Formula  Space group  System  Method  Remark  VBM depth below vacuum [eV]
Ba3Ho2O5Cl2  No. 139  (001) slab  r²SCAN  4f levels left out  5.78